Simulation summary

## Bi$_4$Ti$_5$ in I4/m
r2SCAN meta-GGA results
electrons per atom (filled shells, Ti 3d): 2.9
band centre from the Fermi level (filled shells, Ti 3d): -1.49 eV
electrons per atom (filled shells, Bi 6s): 1.7
band centre from the Fermi level (filled shells, Bi 6s): -11.05 eV
electrons per atom (filled shells, Bi 6p): 3.7
band centre from the Fermi level (filled shells, Bi 6p): -2.66 eV

## H$_5$NO$_{10}$P$_3$Sm in P$\bar{1}$
r²SCAN+rVV10 results
mean Bader basin volume (N): 14.9 Å³
mean Bader basin volume (H): 2.4 Å³
mean Bader basin volume (Sm): 14.6 Å³
mean Bader basin volume (P): 2.8 Å³
mean Bader basin volume (O): 15.8 Å³

## Nb$_2$Te in P4/nmm
r2SCAN meta-GGA results
phonon energy below which half of the resistivity at 77 K lies: 10 meV

## C$_6$H$_{18}$Cl$_2$N$_{18}$NiO$_4$ in P3
r²SCAN+rVV10 results
energy above hull: 424 meV/atom
cohesive energy: 4.02 eV/atom
density: 2.01 g/cm³

## CaHgO2 in P63/mmc
MACE-MPA-0 (machine-learned potential) results
formation energy: -1.88 eV per atom

## MgN$_2$Zn$_2$ in P$\bar{3}$m1, interstitial hydrogen atom (H$_{i}$), growth conditions most conducive to defect formation
r²SCAN with HSE06 band edges results
formation energy with Fermi level at valence band top (charge +1): -0.17 eV
formation energy with Fermi level at valence band top (charge 0): 1.28 eV

## LiPaS$_4$Zr in Imma
r2SCAN meta-GGA results
mean Bader charge (Li): 0.90 e
mean Bader charge (Pa): 2.20 e
mean Bader charge (Zr): 1.99 e
mean Bader charge (S): -1.27 e

## Co$_3$Eu$_2$O$_8$ in C2/m
HSE06 hybrid DFT results
sizes of the largest moments within atomic spheres (Eu): 5.84 μB
sizes of the largest moments within atomic spheres (Co): 0.95 μB